r²SCAN+rVV10 predicts that C20H17NO in P-1, #2 has a volume of 9.1 Å³ per atom.
r²SCAN+U gives K3CaPu2O6 in C2/m, #12 a volume of 16.7 Å³ per atom.
r²SCAN+rVV10 predicts that BeSiAs2 in Pna2_1, #33 has a volume of 18.8 Å³ per atom.
MACE-MPA-0 (machine-learned potential) gives Sc2Pd3Ag in P4mm, #99 a volume of 17.8 Å³ per atom.
SevenNet-0 (machine-learned potential) gives Ag2Ge2Si2As5P in P1, #1 (remark: doubtful: it relaxed to a cell whose proportions differ from the given one's by over 8%) a volume of 23.0 Å³ per atom.
DFT (r2SCAN) gives CaZrSb in P4/nmm, #129 a volume of 26.8 Å³ per atom.
BLYP gives InSiO3 in P-31m, #162 a volume of 14.5 Å³ per atom.
PET-OMat-S (machine-learned potential) gives Ti6PdSe2 in P-62m a volume of 16.4 Å³ per atom.